Computed values

Within r2SCAN+U, ZnNiPdO4 (Imma, #74) is found to have a quadrupole coupling size (Ni) of 22.5 MHz and a highest NQR line (Ni) of 11.3 MHz.
Within r2SCAN+U, La2CoSnO6 (P2_1/c, #14) is found to have a quadrupole coupling size (Co) of 100 MHz, a highest NQR line (Co) of 21.3 MHz, a field gradient Vzz (Sn) of -1.64 ×10²¹ V/m² and a field gradient's asymmetry (Sn) of 0.70.
Within r²SCAN, La2Ti3O9 (P63/m) is found to have a quadrupole coupling size (Ti) of 36.2 MHz and a highest NQR line (Ti) of 7.76 MHz.
C13H20BrNO4 (P-1, #2) was studied in r2SCAN+rVV10, where its quadrupole coupling size (Br) equals 506 MHz and its highest NQR line (Br) equals 253 MHz.
Within r²SCAN, UGeH (Cmcm, #63) is found to have a quadrupole coupling size (H) of 0.011 MHz and a highest NQR line (H) of 0.008 MHz.
TiMnRhGa (I-4m2, #119) was studied in r²SCAN, where its quadrupole coupling size (Mn) equals 2.46 MHz, its highest NQR line (Mn) equals 0.737 MHz, its field gradient Vzz (Rh) equals 0.57 ×10²¹ V/m², its field gradient's asymmetry (Rh) equals 0.00, its field gradient Vzz (Ga) equals -1.51 ×10²¹ V/m² and its field gradient's asymmetry (Ga) equals 0.13.
Within r²SCAN, BaInNbO5 (C2/c, #15) is found to have a quadrupole coupling size (In) of 75.9 MHz, a highest NQR line (In) of 12.5 MHz, a field gradient Vzz (Nb) of 2.59 ×10²¹ V/m², a field gradient's asymmetry (Nb) of 0.10, a quadrupole coupling size (Nb) of 20.1 MHz and a highest NQR line (Nb) of 3.34 MHz.
RbMnP2O7 (P2_1/c, #14) was studied in r2SCAN+U, where its quadrupole coupling size (Mn) equals 46.5 MHz and its highest NQR line (Mn) equals 13.8 MHz.
LaZnIn3 (I-4m2, #119) was studied in r²SCAN, where its quadrupole coupling size (Zn) equals 10.9 MHz and its highest NQR line (Zn) equals 3.27 MHz.
Within r²SCAN, Pd8GaBi2 (C2/m, #12) is found to have a quadrupole coupling size (Bi) of 140 MHz and a highest NQR line (Bi) of 23.0 MHz.
Within r²SCAN, SrZn2GeSi (I4mm, #107) is found to have a quadrupole coupling size (Zn) of 7.13 MHz, a highest NQR line (Zn) of 1.97 MHz, a field gradient Vzz (Ge) of 6.30 ×10²¹ V/m², a field gradient's asymmetry (Ge) of 0.00, a quadrupole coupling size (Ge) of 29.9 MHz and a highest NQR line (Ge) of 4.98 MHz.
BaLa2F8 (C2/m, #12) was studied in r²SCAN, where its quadrupole coupling size (La) equals 30.0 MHz and its highest NQR line (La) equals 6.32 MHz.
Within r2SCAN+rVV10, Cs2RbInO3 (C2/m, #12) is found to have a quadrupole coupling size (In) of 279 MHz and a highest NQR line (In) of 46.5 MHz.
LaMg2Ga2 (P4/mmm) was studied in r²SCAN, where its quadrupole coupling size (Mg) equals 4.71 MHz, its highest NQR line (Mg) equals 1.40 MHz, its field gradient Vzz (Ga) equals 2.33 ×10²¹ V/m², its field gradient's asymmetry (Ga) equals 0.00, its quadrupole coupling size (Ga) equals 9.64 MHz and its highest NQR line (Ga) equals 4.82 MHz.
Hf4GaSb (P4/mcc, #124) was studied in r²SCAN, where its quadrupole coupling size (Ga) equals 30.4 MHz, its highest NQR line (Ga) equals 15.2 MHz, its field gradient Vzz (Sb) equals 24.9 ×10²¹ V/m², its field gradient's asymmetry (Sb) equals 0.00, its quadrupole coupling size (Sb) equals 327 MHz and its highest NQR line (Sb) equals 98.1 MHz.
Within r2SCAN+rVV10, C4H13NO6P2Zn (P-1, #2) is found to have a quadrupole coupling size (Zn) of 10.5 MHz and a highest NQR line (Zn) of 2.88 MHz.
BaSrMgNbO6 (F-43m, #216) was studied in r²SCAN, where its quadrupole coupling size (O) equals 1.75 MHz and its highest NQR line (O) equals 0.490 MHz.
Within r²SCAN, Sr2Cu2S3 (C2/m, #12) is found to have a quadrupole coupling size (Cu) of 54.8 MHz and a highest NQR line (Cu) of 27.6 MHz.
KNOF2 (Pnma, #62) was studied in r²SCAN, where its quadrupole coupling size (N) equals 6.25 MHz, its highest NQR line (N) equals 4.70 MHz, its field gradient Vzz (O) equals 2.73 ×10²¹ V/m², its field gradient's asymmetry (O) equals 0.00, its quadrupole coupling size (O) equals 1.69 MHz and its highest NQR line (O) equals 0.507 MHz.
Within r2SCAN+rVV10, KSrInBr6 (P-31c, #163) is found to have a quadrupole coupling size (Sr) of 18.2 MHz, a highest NQR line (Sr) of 3.03 MHz, a field gradient Vzz (In) of -0.45 ×10²¹ V/m², a field gradient's asymmetry (In) of 0.00, a quadrupole coupling size (In) of 8.32 MHz and a highest NQR line (In) of 1.39 MHz.
NaSbPo2 (C2/c, #15) was studied in r2SCAN+rVV10, where its quadrupole coupling size (Sb) equals 146 MHz, its highest NQR line (Sb) equals 39.8 MHz, its field gradient Vzz (Po) equals 104 ×10²¹ V/m² and its field gradient's asymmetry (Po) equals 0.87.
Na3GaNp3S8 (R-3m, #166) was studied in r²SCAN, where its quadrupole coupling size (Ga) equals 2.55 MHz and its highest NQR line (Ga) equals 1.27 MHz.
Within r²SCAN, Ta2Pd9Zn (P4/mmm, #123) is found to have a quadrupole coupling size (Zn) of 2.08 MHz and a highest NQR line (Zn) of 0.624 MHz.
Within r²SCAN, MgCoRh2N (P4/mmm, #123) is found to have a quadrupole coupling size (N) of 0.924 MHz and a highest NQR line (N) of 0.758 MHz.
Within r²SCAN, Sc4IrPd2Zn (R-3m, #166) is found to have a quadrupole coupling size (Zn) of 1.50 MHz and a highest NQR line (Zn) of 0.450 MHz.
Mg8InAl2 (Imm2, #44) was studied in r²SCAN, where its quadrupole coupling size (Al) equals 2.83 MHz and its highest NQR line (Al) equals 0.819 MHz.
CaPd2As2 (P4/mmm, #123) was studied in r²SCAN, where its quadrupole coupling size (As) equals 119 MHz and its highest NQR line (As) equals 59.7 MHz.
Within r²SCAN, Sc2PtAl (P4/mmm, #123) is found to have a quadrupole coupling size (Al) of 1.70 MHz and a highest NQR line (Al) of 0.510 MHz.
Within r²SCAN, Ca2Cu15Ga2 (R-3m) is found to have a quadrupole coupling size (Ga) of 9.33 MHz and a highest NQR line (Ga) of 4.67 MHz.
BeGa2I4 (Cm, #8) was studied in r2SCAN+rVV10, where its quadrupole coupling size (Ga) equals 9.84 MHz and its highest NQR line (Ga) equals 5.41 MHz.
Within r²SCAN, BaIn2Sn2 (I4/mmm, #139) is found to have a quadrupole coupling size (In) of 44.0 MHz, a highest NQR line (In) of 7.33 MHz, a field gradient Vzz (Sn) of 8.70 ×10²¹ V/m² and a field gradient's asymmetry (Sn) of 0.00.
Within r2SCAN+rVV10, Y4SbAsSe2 (P2/m, #10) is found to have a quadrupole coupling size (As) of 11.8 MHz and a highest NQR line (As) of 6.00 MHz.